compound, space group, method, result
LaRh2Ga3, Cmcm, r2SCAN meta-GGA, volume of the conventional unit cell 436.8 Å³; number of formula units Z 4
YHfB4, P6/mmm, HSE06 hybrid DFT, unit cell volume 65.08 Å³; number of formula units Z 1